formula	symmetry	functional	volume per atom [Å^3/atom]
tetragonal ZrCoGaAl4	#107	DFT-r2SCAN	16.2
triclinic Cd2Mn5Fe2S10	#2	r²SCAN+rVV10	17.9